{"compound": "Pb2(BO3)Br", "space_group": "No. 150", "method": "r2SCAN meta-GGA", "remark": "signs depend on the cell's orientation", "electronic term of the EO tensor element r11 [pm/V]": 1.16, "electronic term of the EO tensor element r41 [pm/V]": 0.00}
{"compound": "half-Heusler ScPtSb", "space_group": "No. 216", "method": "r2SCAN meta-GGA", "remark": "signs depend on the cell's orientation", "electronic term of the EO tensor element r41 [pm/V]": 6.86}